DFT results

Compound	Space group	System	Functional	Result
Co₃Ni	#139	-	PET-OMat-S (machine-learned potential)	Hill shear modulus 95.04 GPa; modulus of elasticity (Hill average) 241.5 GPa; C11 246.0 GPa; C12 137.7 GPa; C13 141.3 GPa; C33 246.6 GPa
Y2RhIr3Ge4	P-4m2	-	r2SCAN meta-GGA	ε1 at 633 nm -2.2; imaginary relative permittivity (2nk) at 633 nm 16
TiNbIrPt	Pmmm	-	r2SCAN meta-GGA	free-carrier plasma energy without interband screening 6.59 eV; lowest principal unscreened plasma frequency 6.16 eV; lowest bulk plasmon energy 8.26 eV; total solar absorptance of an opaque surface 37 %; T_vis of a 10 nm film 15 %; width of the hyperbolic region 0.00 eV
Ir2PdGa3	P4/mmm	(101) surface, 8.4 Å film	HSE06 hybrid DFT	work function φ 4.14 eV
LiAl(CO₃)₂·10H₂O	#2	-	r2SCAN+rVV10	atomic volume 7.6 Å^3/atom
SrHfBr₆	#12	-	r2SCAN+rVV10 shifted to the HSE06 gap	direct absorption edge (α = 1 μm⁻¹) 4.34 eV; computed absorption onset energy minus bandgap 0.22 eV; direct absorption edge (α = 10 μm⁻¹) 4.55 eV; linear absorption coefficient (direct transitions, 589 nm) 0.00 per μm; photovoltaic efficiency limit of a 0.5 μm film from direct optical transitions 0.0 %
HgGeSe	#31	-	HSE06 with spin–orbit coupling	Seebeck tensor component Scc at 300 K without doping -61 uV/K; Seebeck tensor component Scc at 600 K without doping -58 uV/K; Seebeck tensor component Scc at 900 K without doping -71 uV/K
CsTmZnTe₃	#63	at 300 K	r2SCAN+rVV10	ω at 50% κph accumulation (100 nm grains) 37 cm⁻¹; ω at 90% κph accumulation (100 nm grains) 85 cm⁻¹